Computed values

PET-OMat-S (machine-learned potential) predicts that InAlB2Sb4 (space group Cm) has a conventional cell volume of 405.4 Å³ and a number of atoms in the cell of 16. optB88-vdW gives Cd4Cu (space group I4/mmm) a conventional cell volume (10 atoms) of 194.8 Å³. r²SCAN gives Cd<sub>3</sub>SeTe<sub>2</sub> (space group P3m1) a conventional cell volume of 397.2 Å³ and a number of formula units Z of 2. GGA-PBEsol predicts that ScHfBi (space group I4/mmm) has a conventional cell volume of 278.0 Å³, a number of atoms in the cell of 12 and a volume per atom of 23.17 Å³. PBE+D3(BJ) gives ordered In<sub>0.75</sub>Ga<sub>0.25</sub>Te<sub>0.5</sub>Se<sub>0.5</sub> (space group P3m1) a conventional cell volume of 248.5 Å³ and a number of atoms in the cell of 8. HSE predicts that Ti<sub>3</sub>S (space group R-3c) has a conventional cell volume (hexagonal axes) of 401.5 Å³ and a number of formula units Z of 6. r²SCAN+rVV10 gives CdAlSbSe (space group R3m) a conventional cell volume (hexagonal axes) of 343.6 Å³ and a number of formula units Z of 3. r²SCAN gives CdMg3Zn2O6 (space group Cm) a conventional cell volume (Z = 2) of 300.6 Å³ and a volume per atom of 12.52 Å³. AM05 predicts that LaPbP (space group P-6m2) has a conventional cell volume of 78.50 Å³ and a number of atoms in the cell of 3. r²SCAN+rVV10 predicts that NbRhS4 (space group Pmn21) has a conventional cell volume of 460.8 Å³ and a number of atoms in the cell of 24. optB86b-vdW gives KHgSb (space group P6<sub>3</sub>/mmc) a conventional cell volume (6 atoms) of 203.5 Å³. r²SCAN+rVV10 predicts that CsZnSb (space group P6<sub>3</sub>/mmc) has a conventional cell volume of 213.9 Å³ and a number of formula units Z of 2. r²SCAN predicts that AgInGeO<sub>4</sub> (space group I-4) has a conventional cell volume (14 atoms) of 229.6 Å³. GGA-PBEsol gives LiRhO<sub>2</sub> (space group R3m) a conventional cell volume (hexagonal axes, 12 atoms) of 117.5 Å³. r²SCAN gives ferroelectric orthorhombic ZrO<sub>2</sub> a conventional cell volume (Z = 4) of 136.7 Å³ and a volume per atom of 11.39 Å³. PET-OMAD-S (machine-learned potential) gives CaMg<sub>5</sub>Y<sub>4</sub> (space group P4/mmm) a conventional cell volume of 271.6 Å³, a number of formula units Z of 1 and a volume per atom of 27.16 Å³. HSE gives ZrIr<sub>3</sub>Ge<sub>2</sub>Si<sub>2</sub> (space group Pm) a conventional cell volume (Z = 1) of 133.0 Å³. GGA-PBEsol predicts that RbNaZnS<sub>2</sub> (space group C2/c) has a conventional cell volume (Z = 4) of 499.3 Å³. r²SCAN predicts that Sc2Hf2Sn2C (space group I4/mmm) has a conventional cell volume (Z = 2) of 295.0 Å³. vdW-DF3-opt1 gives Nb<sub>5</sub>WCo<sub>4</sub> (space group P4/mmm) a conventional cell volume (Z = 1) of 144.0 Å³. r²SCAN gives ordered ZnS<sub>0.4</sub>Se<sub>0.2</sub>Te<sub>0.4</sub> (space group Cm) a conventional cell volume (20 atoms) of 470.7 Å³ and a volume per atom of 23.53 Å³. r²SCAN predicts that Ti<sub>3</sub>Au<sub>2</sub> (space group I4/mmm) has a conventional cell volume (10 atoms) of 171.9 Å³ and a volume per atom of 17.19 Å³. PET-OMAD-S (machine-learned potential) gives MgBePb<sub>2</sub>P<sub>4</sub> (space group I-4) a conventional cell volume of 370.6 Å³ and a number of atoms in the cell of 16. GGA-PBEsol gives TiVP (space group P-62m) a conventional cell volume of 118.5 Å³ and a number of atoms in the cell of 9.